- Ac2UNpO8 (actinium uranium neptunium oxide) in P-1: r²SCAN dNN(Np–O) 2.10 Å, dNN(U–O) 2.11 Å, dNN(Ac–O) 2.53 Å
- Sr-Mg-Bi compound SrMg2Bi2 in P-3m1, missing Sr atom: r2SCAN+rVV10 with HSE06 band edges acceptor ionization energy (0/1-) 0.02 eV, Ec − ε(0/1-) 1.10 eV, ε(1-/2-) − Ev 0.08 eV, Ec − ε(1-/2-) 1.04 eV
- BN(110) (F-43m)/AgInTe2(110) (I-42d) stack: r2SCAN+rVV10 work of separation (WoS) 0.26 J/m^2, shortest interatomic distance across the interface 2.88 Å, interface dipole 0.40 eV
- Fe-Al compound Fe3Al5 in P4/mmm: r²SCAN ΔEf -0.22 eV per atom
- Mn-Pd-Pb compound MnPd2Pb in Fm-3m, (001) biaxial strain, ε = -1.2%: TM net magnetization 1.06 μB per atom
- W-Cu-Pt compound W2CuPt in Pmmm: HSE06 ΔEf 0.12 eV per atom
- La10Al4Ge11 in C2/m: r²SCAN 5d-projected local density of states at the Fermi level per eV per lanthanum atom 0.58, 4f-projected local density of states at the Fermi level per eV per lanthanum atom 0.056, 3p-projected local density of states at the Fermi level per eV per aluminum atom 0.14, 4s-projected local density of states at the Fermi level per eV per germanium atom 0.026, 4p-projected local density of states at the Fermi level per eV per germanium atom 0.23
- KIn4I5 (potassium indium iodide) in I4/m: r2SCAN+rVV10 electron effective mass m* 0.37 m_0
- Ba4AgSb3O12 in Im-3m: r2SCAN with spin–orbit coupling (remark: The undoped crystal's own electrons and holes change the coefficient by 10 μV/K or more up to 10¹⁹ per cm³ at 600 K and up to 10²⁰ at 900 K, and the second set's often at heavier doping and lower temperature too. Those values, of which some even have their sign reversed, hang on the gap, and on giving electrons and holes the same relaxation time. r2SCAN usually makes a gap too narrow. HSE06 gives these bands a gap of 1.23 eV) intrinsic S at 300 K -468 μV/K, intrinsic S at 600 K -254 μV/K, intrinsic S at 900 K -189 μV/K
- YNiCu in P-6m2: HISS calculated E_gap 0.00 eV
- CuInHfSeS2 in Cmcm: r²SCAN ε∞ 10.4, ε_ion 51.1, refr. index 3.22, Δn 0.266, optical reflectivity at photon energies below Eg 0.277, electronic contribution to the polarizability 24.0 Å³ per formula unit
- C14H28CoN2O12 in P-1: r2SCAN+U+rVV10 local magnetic moment on Co 2.62 μ_B
- K2MnSnI6 in R-3: HSE06 maximum absolute site-projected moment within Mn spheres 4.62 μ_B
- Hf-Zn-Ga compound Hf4ZnGa11 in P4mm: r²SCAN real part of the relative permittivity at 633 nm 9.3, optical dielectric constant (imaginary part, 633 nm) 37
- ordered Zr0.5Ti0.5Au3 in C2/m: r²SCAN absolute value of the nuclear quadrupole coupling constant of titanium 23.0 MHz, highest-frequency Ti NQR line 4.92 MHz
- Li2NiSi3 (lithium nickel silicide) in P63/mmc: r²SCAN density of electronic states at εF 0.13 per eV per atom
- TcP3 in Pnma, electrons: r2SCAN with spin–orbit coupling (remark: The undoped crystal's own electrons and holes change the coefficient by 10 μV/K or more up to 10¹⁹ per cm³ at 600 K and up to 10²⁰ at 900 K, and the second set's often at heavier doping and lower temperature too. Those values hang on the gap, and on giving electrons and holes the same relaxation time. r2SCAN usually makes a gap too narrow. HSE06 gives these bands a gap of 0.90 eV) Seebeck coefficient S at T = 900 K and doping concentration 1e+18 cm⁻³ -62 μV/K, Seebeck coefficient S at T = 900 K and doping concentration 1e+19 cm⁻³ -137 μV/K, Seebeck coefficient S at T = 900 K and doping concentration 1e+20 cm⁻³ -356 μV/K, Seebeck coefficient S at T = 900 K and doping concentration 1e+21 cm⁻³ -212 μV/K
- RbTl4F12 (rubidium thallium fluoride) in Im-3m: r²SCAN real part of the relative permittivity at 633 nm 0.59, optical dielectric constant (imaginary part, 633 nm) 0.12
- Na3NdAc2Se6 in C2/m: r2SCAN+rVV10 (remark: 4f levels left out) distance to the convex hull 7 meV/atom, density 5.45 g/cm^3, SOC-corrected formation energy -1.967 eV per atom
- Mg6TlGaN in F-43m: r²SCAN density 4.354 g/cm^3, nearest-neighbor distance averaged over all atoms 2.346 Å, unit-cell edge length a 8.715 Å, mean separation ⟨d⟩ between thallium and its 12 closest neighbors 3.082 Å, mean separation ⟨d⟩ between gallium and its 12 closest neighbors 3.082 Å
- Ti-Ni-Ga compound TiNi9Ga2 in P4/mmm: r²SCAN cell volume per atom 11.2 A^3/atom
- Ti-Co-Ir-In compound TiCoIrIn in F-43m: r²SCAN Co spin moment magnitude (with SOC) 1.59 μ_B
- W24AsN47 in P1: r2SCANh cell volume per atom 20.4 A^3/atom
- AsP3 in Cm, holes: HSE06 with spin–orbit coupling (PF/τ)_max (300 K) 9.5 ×10¹⁰ W/(m K² s), (PF/τ)_max (600 K) 22 ×10¹⁰ W/(m K² s), (PF/τ)_max (900 K) 34 ×10¹⁰ W/(m K² s)